DFT results

## monoclinic CsCrP2O7 (space group P21/c, no. 14)
r2SCAN+U results
total magnetic moment per formula unit: 0.00 μB

## Lu3Ni3Pb4 (space group I-43d)
r2SCAN results
total spin moment: 0.00 μB per formula unit

## hexagonal Ge4Se3S (space group P63mc, no. 186)
r2SCAN+rVV10 results
magnetic moment per formula unit: 0.00 μB

## trigonal Ta10Ge6Si (space group P-31m, no. 162)
r2SCAN results
magnetic moment per formula unit: 0.00 μB

## orthorhombic Sc3Mn2RhGe3 (scandium manganese rhodium germanide) (space group Amm2, no. 38)
r2SCAN results
magnetic moment: 0.00 μB/formula unit

## cubic GeCF8 (space group F-43m, no. 216)
r2SCAN+D4 results
net magnetic moment: 0.00 μB per formula unit

## triclinic W4CrMoN6 (tungsten chromium molybdenum nitride) (space group P1, no. 1)
PBEsol results
remark: another spin order may be lower
net moment: 2.01 μB/formula unit

## orthorhombic Tl2TeS3 (space group Pnma, no. 62)
r2SCAN+rVV10 results
net moment: 0.00 μB per formula unit

## rhombohedral KIrSe2 (potassium iridium selenide) (space group R-3m, no. 166)
PBE results
net magnetic moment: 0.00 μB per formula unit

## orthorhombic TiVS2 (titanium vanadium sulfide) (space group Pmma, no. 51)
r2SCAN results
magnetic moment per formula unit: 0.00 μB

## rhombohedral potassium lutetium sulfide (space group R-3m, no. 166)
PBE results
net moment: 0.00 μB/formula unit

## ScAsO4 (space group I41/a)
r2SCAN results
magnetic moment per formula unit: 0.00 μB

## tetragonal lithium cyanamide (space group I4/mmm, no. 139)
HSE06 results
net moment: 0.00 μB/formula unit

## cubic lanthanum dihydride
r2SCAN+rVV10 results
total spin moment per formula unit: 0.00 μB

## orthorhombic Ti2ZnGe3 (titanium zinc germanide) (space group Amm2, no. 38)
r2SCAN results
net magnetic moment: 0.00 μB/formula unit

## KCu2CoF7 (space group C2/c)
r2SCAN results
net moment per formula unit: 0.00 μB